First-principles data

## TiCoGe in P-62m, +2.4% biaxial strain in the (0001) plane
WC results
magnetic moment per atom: 0.16 μB per atom

## ZnPS₃/phosphorene bilayer
r2SCAN+rVV10 with HSE06 band edges results
remark: this method failed a lab check: barrier for holes
barrier height for holes going from phosphorene to ZnPS₃: 1.377 eV

## monoclinic Rb₂Pm₂PaS₆ in C2/m
r2SCAN+rVV10 results
total moment (4f moments not included): 1 μB per formula unit
μ₀M (excl. 4f moments): 0.034 T

## tetragonal LaCoRh₂B in P4/mmm
r2SCAN + spin-orbit coupling results
spin magnetization μ₀M: 0.14 T